r2SCAN predicts that BeNa$_2$B$_2$O$_5$ in Fdd2, no. 43 has a unit cell volume of 904.8 Å³, a number of atoms in the cell of 80 and a volume per atom of 11.31 Å³.
r2SCAN+D4 predicts that Bi$_6$O$_{13}$ in Imm2, no. 44 has a unit cell volume (Z = 2) of 628.1 Å³ and a volume per atom of 16.53 Å³.
PET-MAD-S 1.6 (machine-learned potential) predicts that Zn2SeTe in R-3m has a unit cell volume (hexagonal axes, 12 atoms) of 252.7 Å³ and a volume per atom of 21.06 Å³.
BEEF-vdW predicts that hexagonal perovskite Nb$_4$Ba$_5$O$_{15}$ has a unit cell volume (24 atoms) of 356.6 Å³.
r2SCAN+D4 predicts that GeAsTe in P$\bar{3}$m1, no. 164 has a cell volume of 155.5 Å³ and a number of atoms in the cell of 6.
r2SCAN+rVV10 gives SnZnAg$_2$Te$_3$S in Cm, no. 8 a cell volume V (16 atoms) of 464.8 Å³ and a volume per atom of 29.05 Å³.
r2SCAN+rVV10 gives C$_7$H$_7$IO$_2$ in P2$_1$, no. 4 a conventional cell volume of 364.8 Å³, a number of atoms in the cell of 34 and a volume per atom of 10.73 Å³.
PBEsol predicts that Al$_4$Sc$_2$InN$_7$ in R3m, no. 160 has a unit cell volume (hexagonal axes, 42 atoms) of 513.1 Å³ and a volume per atom of 12.22 Å³.
PBEsol gives LiNa$_2$PSe$_4$ in I$\bar{4}$, no. 82 a unit-cell volume (16 atoms) of 387.1 Å³.
r2SCAN gives LiGe2N3 in Cmc21 a volume of the unit cell of 266.9 Å³, a number of formula units Z of 4 and a volume per atom of 11.12 Å³.
r2SCAN+rVV10 predicts that RbTl2TaSe4 in I-42m has a unit cell volume (Z = 2) of 508.3 Å³.
LDA gives zinc-blende GaN in F-43m a volume of the conventional unit cell of 88.79 Å³ and a number of atoms in the cell of 8.
r2SCAN predicts that Co$_5$Gd in P6/mmm, no. 191 has a unit cell volume of 83.16 Å³ and a number of atoms in the cell of 6.
r2SCAN predicts that Ni in P63/mmc has a volume of the unit cell of 42.20 Å³ and a number of atoms in the cell of 4.
r2SCAN gives NaCl-type boron arsenide a unit-cell volume (8 atoms) of 97.31 Å³.
HSE06 gives CuNiNa$_2$As$_2$ in P$\bar{6}$m2, no. 187 a volume of the unit cell of 119.7 Å³, a number of atoms in the cell of 6 and a volume per atom of 19.95 Å³.
r2SCAN+rVV10 predicts that PtMg$_2$Ge in P6$_3$/mmc, no. 194 has a volume of the conventional unit cell of 141.9 Å³ and a number of formula units Z of 2.
r2SCAN gives Li2HgInF8 in I-4m2 a conventional cell volume of 304.6 Å³ and a number of formula units Z of 2.
PBEsol gives KAuC2 in P4/mmm a conventional cell volume of 92.67 Å³ and a number of formula units Z of 1.
GAM predicts that InAuZr in F$\bar{4}$3m, no. 216 has a unit cell volume (12 atoms) of 287.9 Å³.
PBEsol gives NbZrPb$_2$O$_6$ in P4mm, no. 99 a unit cell volume (Z = 1) of 138.7 Å³.
PBE+U gives Cd3NiCr8O16 in Cm a unit cell volume of 656.9 Å³ and a number of atoms in the cell of 56.
MACE-MPA-0 (machine-learned potential) predicts that Pb4Al6O12Te in I-43m has a unit cell volume of 866.5 Å³ and a number of formula units Z of 2.
r2SCAN+D4 gives Bi$_3$RhLi in I23, no. 197 a unit cell volume (Z = 8) of 970.4 Å³.